First-principles data

Task: estimate the r2SCAN+U result for ZnCoO2 in Pna21.
Answer: volume 12 Å³/atom

Q: What does r2SCAN+D3(BJ)-ATM give for MgLuNO in Pmma?
A: The lowest optical phonon at the zone centre (negative if imaginary) is 82.29 cm⁻¹, the mean electronic relative permittivity is 4.567 and the long-wavelength refractive index (mean over directions) is 2.137.